Formula & Space group & Case & Theory & Maximum directional lattice thermal conductivity at 500 K from the Boltzmann transport equation with r2SCAN [W/mK] & κ$_{L}$ (avg., isotopically pure, 500 K, r2SCAN-BTE) [W/mK] & τ$_{4ph}$⁻¹/τ$_{tot}$⁻¹ for heat-carrying modes (r2SCAN-BTE, T = 500 K) [%] & Λ at κ$_{cum}$/κ$_{L}$ = 0.5 (r2SCAN phonon BTE, 500 K) [nm] & Lattice thermal conductivity κ$_{a}$ at 500 K from r2SCAN BTE calculations [W/mK] & b-axis κ$_{l}$ at T = 500 K obtained by solving the BTE with the r²SCAN functional [W/mK] \\
\hline
SrCa$_{2}$O$_{3}$ (strontium calcium oxide) & P$\bar{3}$m1 & temperature: 500 & r2SCAN & 5.44 & 5.24 & 10.5 & 15.9 & 5.44 & 5.44 \\